Calculated properties

Within GFN1-xTB (tight binding), Si$_{3}$C [Imm2] is found to have a cell volume V (Z = 4) of 259.5 Å³.